DFT results

| compound | symmetry | method | remark | result |
|---|---|---|---|---|
| cubic FeLaSr2O6 | Fm-3m | LAK | not the ground state | unit cell volume (Z = 4) 581.1 Å³; volume per atom 14.53 Å³ |
| cubic RhLiO2 | - | r2SCAN | - | unit cell volume 609.9 Å³; number of formula units Z 16; volume per atom 9.530 Å³ |
| CaBiO3 | R3 | PBEsol | - | unit cell volume (hexagonal axes) 441.0 Å³; number of formula units Z 6; volume per atom 14.70 Å³ |
| SnS2 | R-3m | PET-OMAD-S+D3(BJ) (machine-learned potential) | doubtful: it relaxed to a cell whose proportions differ from the given one's by over 8% | unit cell volume (hexagonal axes) 568.9 Å³; number of formula units Z 9 |
| orthorhombic AuAg14Pd | Amm2 | r2SCAN | - | unit cell volume (Z = 2) 548.2 Å³ |
| rhombohedral Cu15Mn2Sr2 | R-3m | r2SCAN | - | unit cell volume (hexagonal axes, Z = 3) 822.5 Å³; volume per atom 14.43 Å³ |
| orthorhombic TaHfLuN4 | Cmc2_1 | r2SCAN | - | unit cell volume (28 atoms) 333.5 Å³; volume per atom 11.91 Å³ |
| orthorhombic NiTiSi4 | Amm2 | MACE-MPA-0 (machine-learned potential) | - | unit cell volume (12 atoms) 156.6 Å³ |
| orthorhombic CuPtGe2 | Pnnm | PBEsol | - | unit cell volume 128.0 Å³; number of atoms in the cell 8; volume per atom 16.00 Å³ |
| MoSn3Se8 | P-3m1 | rVV10 | - | unit cell volume 307.4 Å³; number of formula units Z 1; volume per atom 25.61 Å³ |
| rock-salt tantalum carbide | - | MS2 | - | unit cell volume 87.68 Å³; number of atoms in the cell 8 |
| orthorhombic SnIn2Mg5 | Immm | r2SCAN | - | unit cell volume 360.6 Å³; number of atoms in the cell 16 |